Simulation summary

KNa3Ga4Te8 (P2, #3)
functional: r2SCAN+rVV10
density: 4.52 g/cm³
cohesive energy: 2.99 eV/atom

ZrFe6P4 (P-6m2, #187), neutral Fe-on-P antisite (9-fold site), simulation box of 33 atoms
functional: GGA-PBEsol
mean outward shift of the defect site's first shell of neighbours: -0.035 Å
largest shift of a host atom: 0.046 Å